DFT results

According to hybrid DFT (HSE06), the complex formed by substitutional N on the O site and substitutional N on the O site in theta-aluminium oxide has a metastable E(2+/+) - E_VBM of 2.00 eV, a metastable E_CBM - E(2+/+) of 4.57 eV, a metastable E(+/0) - E_VBM of 1.09 eV, a metastable donor ionization energy (+/0) of 5.48 eV, a metastable acceptor ionization energy (0/-) of 4.56 eV and a metastable E_CBM - E(0/-) of 2.00 eV.